First-principles data

DFT (r2SCAN) run on amorphous Si83Zr17 oxynitride with 70% N (remark: a learned potential made the glass) finished: total dielectric constant (electronic + ionic) = 10.803
DFT (r2SCAN) run on Y2AgIn (space group Fm-3m) (remark: metallic, and in good metals electrons carry most of the heat) finished: κ_el at room temperature from the Wiedemann–Franz relation = 13 W m⁻¹ K⁻¹, bulk-to-shear modulus ratio = 2.06, longitudinal elastic wave velocity (v_l) = 4.14 km s⁻¹, speed of sound (transverse waves) = 2.25 km s⁻¹, v_m = 2.51 km s⁻¹, Debye temperature = 254 K, lower limit of lattice thermal conductivity = 0.56 W m⁻¹ K⁻¹
DFT (r2SCAN) run on KGaSi3O8 feldspar (space group No. 2) finished: m_e* (DOS) = 0.51 m_e, effective conduction band density of states (300 K) = 9.1e+18 cm⁻³, gap to the next-higher conduction band = 2.38 eV, m_h* = 7.3 m_e, density-of-states mass m_d* for holes = 10 m_e, N_V (300 K) = 8.1e+20 cm⁻³
DFT-PBEsol run on NaLi2LaBi2 (space group No. 164) (remark: without LO-TO splitting) finished: highest-frequency Γ mode without LO–TO splitting = 336 1/cm
DFT (r2SCAN) run on VNi6Sn (space group No. 123) finished: cell volume per atom = 11.7 Å^3/atom
DFT (r2SCAN) run on La2AlGe6 (space group No. 12) finished: resistivity–mean free path product along the worst axis = 68.1 ×10⁻¹⁶ Ω m²
r²SCAN+U run on SrGe2VO7 (space group No. 5) finished: Curie temperature = 9.9 K, mean-field transition temperature T_MF = 14 K, Weiss constant θ = 14 K, energy width of the spin-wave spectrum = 13 meV, spin-wave stiffness = 31 meV Å², A_exch = 0.09 pJ/m
r²SCAN+rVV10 run on Pm-3m HfIr3(111) on C2/c Ta2O5(100) (remark: this method failed a lab check: work of separation) finished: ideal work of separation (W_sep) = 1.90 J/m2